Simulation summary

Compound  Symmetry  System  Method  Theoretical bandgap energy [eV]  experimental value
ordered GeTe0.5Se0.5  No. 160  -  HSE06 with spin-orbit coupling  0.36  -
zinc-blende ZnS  F-43m  -  GW (G₀W₀@PBE)  3.40  band gap = 3.54 eV (sphalerite, 298 K)
HfZrC2  P4/mmm  -  r²SCAN  0.00  -
ScCrI6  No. 146  -  HSE  2.00  -
ScRhAl5  No. 123  -  r²SCAN  0.00  -
Cs3Ca2Cl7  No. 139  -  r2SCAN+rVV10  5.85  -
Rb3Mg2Cl7  No. 139  -  G0W0 with spin-orbit coupling  8.10  -
antifluorite K2Se  -  3 GPa  LDA  2.39  -